Computed values

r2SCAN+rVV10 gives CsK2CeBr8 in P2/m a real permittivity ε′ at 633 nm of 3.0 and an imaginary part of the dielectric constant at a wavelength of 633 nm of 2.0. r2SCAN meta-GGA predicts that Rh2Pt4Sb in C2/m has a real permittivity ε′ at 633 nm of -14 and an imaginary part of the dielectric constant at a wavelength of 633 nm of 29.